Calculated properties

[r2SCAN meta-GGA] CoGeS [P21, monoclinic]: elastic constant (C11) = 286 GPa, elastic constant (C12) = 58.9 GPa, elastic constant (C13) = 68.3 GPa, elastic constant (C22) = 320 GPa, elastic constant (C23) = 50.8 GPa, elastic constant (C33) = 283 GPa
[r²SCAN+rVV10] C11H13FN2O5 [P-1, triclinic]: elastic constant (C44) = 5.0 GPa, elastic constant (C55) = 17.4 GPa, elastic constant (C66) = 9.0 GPa, elastic constant (C14) = -4.1 GPa, elastic constant (C15) = 5.5 GPa, elastic constant (C16) = -4.8 GPa